{"compound": "BaFe2S4", "space_group": "#182", "method": "PBEsol", "cell volume V [Å³]": 339.1, "number of formula units Z": 2}